Calculated properties

r²SCAN + spin-orbit coupling gives negative charge carriers (e⁻) in spinel CdIn2O4 a thermopower S with 1e+18 carriers/cm³ at 900 K of -435 μV K⁻¹, a thermopower S with 1e+19 carriers/cm³ at 900 K of -243 μV K⁻¹ and a thermopower S with 1e+20 carriers/cm³ at 900 K of -90 μV K⁻¹.